r2SCAN+rVV10 gives SC16 gallium arsenide a volume of the conventional unit cell (Z = 8) of 333.0 Å³ and a volume per atom of 20.81 Å³.
PET-MAD-S 1.6 (machine-learned potential) predicts that lithium thiogallate [P3m1] has a volume of the conventional unit cell (Z = 1) of 79.99 Å³.